First-principles data

According to DFT (r2SCAN), AcTc<sub>2</sub>O<sub>8</sub>I [P-3m1, trigonal] has a unit cell volume (Z = 1) of 287.8 Å³.